Calculated properties

Formula  Symmetry  Case  Functional  Remark  Lowest q = 0 optical phonon frequency ν_opt (minus sign if imaginary) [cm^-1]
Y₃RuZn₂  P4/mmm  -  SevenNet-l3i5 (machine-learned potential)  -  63.44
Ba3Ti2Se6  I4/mmm  -  DFT-r2SCAN  doubtful  -337.7
Ag₂ZnSiO₄  I4̄  -  DFT-PBEsol  -  29.41
ordered Ga₀.₇₅Al₀.₂₅N  I4̄2m  under uniaxial strain of -1.5% in the [001] direction  GFN1-xTB (tight binding)  -  127.1
HfPt₂Au  I4/mmm  +1% biaxial strain parallel to (001), zero out-of-plane strain  DFT-HSE06  -  105.0
β-MoB₂  R3̄m  at p = 10 GPa  DFT-HSE06  -  208.0
A15 V₃Sn  Pm3̄n  under uniaxial strain of -1% in the [110] direction  DFT-PBEsol  -  87.15
ReO3-type CaZrF₆  -  -  DFT-r2SCAN  -  18.17
AgSbS₂  Pnma  -  SevenNet-0+D3(BJ) (machine-learned potential)  -  12.11
LiCa₄P₃N₆  Im3̄m  -  DFT-r2SCAN  -  -639.3
TiAl₂Si  I4/mmm  -  SevenNet-l3i5 (machine-learned potential)  -  125.2
Pt2Ge2TeS  P21  at 5 GPa  PET-OMAD-S (machine-learned potential)  -  85.36